Crystal  Symmetry  Theory  Result  measured
orthorhombic rubidium thallium aluminum antimonide (Rb2TlAlSb2)  Ibam  HSE06 hybrid DFT  computed smallest valence-to-conduction band separation at the same k-point 0.87 eV; computed E_g (with SOC) 0.29 eV; computed direct gap E_g,dir with spin-orbit coupling included 0.78 eV  -
monoclinic strontium indium nitride (Sr3InN)  C2/m  r2SCAN+rVV10  distance to the convex hull 115 meV/atom; energy of cohesion 3.23 eV atom⁻¹; crystallographic density D_x 3.94 g cm⁻³  -
tetragonal TaSiAs  P4/nmm  r2SCAN meta-GGA  V_zz(Ta) -14.4 ×10²¹ V/m²; EFG asymmetry parameter η at the Ta site 0.00; Ta NQCC (absolute value) 1102 MHz; frequency of the uppermost Ta NQR line 236 MHz; V_zz(Si) -4.32 ×10²¹ V/m²; EFG asymmetry parameter η at the Si site 0.00  -
monoclinic gold aluminum sulfide (AuAlS2)  P2/c  r2SCAN meta-GGA  wavenumber of the lowest-lying optical phonon at the Brillouin zone centre (negative if imaginary) 47.93 cm⁻¹  -
monoclinic bismuth selenide (Bi2Se3)  P2_1/m  DFT-LDA  m_e* 0.17 m0  Bi2Se3 (R-3m): electron mass 0.16 m_e (density-of-states, from transport, extrapolated to band edge)
tetragonal holmium manganese silicide (HoMn2Si2)  I4/mmm  r2SCAN meta-GGA  interband imaginary permittivity ε″ at 0.5 eV 29; interband imaginary permittivity ε″ at 0.75 eV 32; interband imaginary permittivity ε″ at 1 eV 29; interband imaginary permittivity ε″ at 1.25 eV 23; interband imaginary permittivity ε″ at 1.5 eV 22; interband imaginary permittivity ε″ at 2 eV 17  -
GdVO2(SeO3)2  P21/m  r2SCAN meta-GGA  mean Bader atomic volume of gadolinium 14.0 Å^3; mean Bader atomic volume of vanadium 6.7 Å^3; mean Bader atomic volume of selenium 14.4 Å^3; mean Bader atomic volume of oxygen 13.8 Å^3  -
TlPO2F2  Cmcm  r2SCAN+rVV10  average net Bader charge per Tl atom 0.89 e; average net Bader charge per P atom 3.87 e; average net Bader charge per O atom -1.53 e; average net Bader charge per F atom -0.85 e  -
SrCu2GeS4  C2  r2SCAN meta-GGA  centroid of the Sr-projected phonon DOS 96 cm⁻¹; centroid of the Cu-projected phonon DOS 112 cm⁻¹; centroid of the Ge-projected phonon DOS 208 cm⁻¹; centroid of the S-projected phonon DOS 249 cm⁻¹  -
triclinic Eu2(AsO4)(CO3)  P-1  r2SCAN meta-GGA  n(As 4s) per atom summed over filled states 0.5; occupied As 4s band centre relative to E_F -10.53 eV; n(As 4p) per atom summed over filled states 1.2; occupied As 4p band centre relative to E_F -7.06 eV; n(O 2p) per atom summed over filled states 4.8; occupied O 2p band centre relative to E_F -4.78 eV  -
orthorhombic lanthanum cerium uranium oxide (LaCe2UO8)  Pmmm  HSE06 hybrid DFT  computed smallest valence-to-conduction band separation at the same k-point 2.26 eV  -
monoclinic Li3MgGa4O7N  Cm  r2SCAN+rVV10  computed energy gap 3.21 eV  -
tetragonal Ti-Pd-In compound TiPd9In2  P4/mmm  r2SCAN meta-GGA  In NQCC (absolute value) 18.7 MHz; frequency of the uppermost In NQR line 3.11 MHz  -
trigonal InSiS3  P-31m  r2SCAN+rVV10  distance to the convex hull 0.0 meV/atom; energy of cohesion 4.07 eV atom⁻¹; crystallographic density D_x 3.63 g cm⁻³  -
rhombohedral potassium cerium iodide (K2CeI6)  R-3  r2SCAN+rVV10  m_h* (ab plane) 5.0 m0; c-axis hole mass m_h,c 2.8 m0  -
hexagonal Tm-Zn-Ga compound TmZnGa  P6_3/mmc  r2SCAN meta-GGA  elastic stiffness C11 194 GPa; elastic stiffness C12 46.3 GPa; elastic stiffness C13 49.6 GPa; elastic stiffness C33 111 GPa; elastic stiffness C44 73.3 GPa  -